Q: What does rev-vdW-DF2 give for ZrMoSeTe3 (Pm, no. 6)?
A: The unit cell volume (12 atoms) is 318.0 Å³ and the volume per atom is 26.50 Å³.

Q: What does GGA-PBE give for NbVNi (Cmcm, no. 63)?
A: The unit cell volume is 338.6 Å³ and the number of atoms in the cell is 24.

Q: What does r²SCAN give for Hg2O (dimercury oxide) (Pn-3m, no. 224)?
A: The unit cell volume (Z = 2) is 138.4 Å³.

Task: estimate the SevenNet-0 (machine-learned potential) result for AuAg (Pmmn, no. 59).
Answer: unit cell volume (Z = 2) 72.28 Å³

Q: What does GGA-PBEsol give for Li3TaTe4 (P-43m)?
A: The unit cell volume is 277.6 Å³ and the number of atoms in the cell is 8.

Q: What does OFR2 give for Rh3Zn2Sb (P-3m1, no. 164)?
A: The unit cell volume is 86.30 Å³, the number of formula units Z is 1 and the volume per atom is 14.38 Å³.

Task: estimate the PET-MAD-S 1.6 (machine-learned potential) result for TiO2 (titanium(IV) oxide) (P4_2/nmc, no. 137).
Answer: unit cell volume 59.40 Å³, number of formula units Z 2 and volume per atom 9.901 Å³

Q: What does r²SCAN give for TiMoB (Cmcm)?
A: The unit cell volume (Z = 4) is 145.8 Å³.

Task: estimate the GGA-PBEsol result for ZrTiSe4 (P-4m2, no. 115).
Answer: unit cell volume 131.4 Å³, number of formula units Z 1 and volume per atom 21.90 Å³

Q: What does r²SCAN+rVV10 give for Sr2IBrF2 (P4mm, no. 99)?
A: The unit cell volume (6 atoms) is 143.0 Å³.

Task: estimate the r²SCAN+rVV10 result for Ca3LaCu3O6Cl2 (I4mm, no. 107).
Answer: unit cell volume (Z = 2) 419.1 Å³

Q: What does GGA-PBEsol give for Zn(OH)2·H2O (P1, no. 1)?
A: The unit cell volume (Z = 3) is 223.2 Å³ and the volume per atom is 9.300 Å³.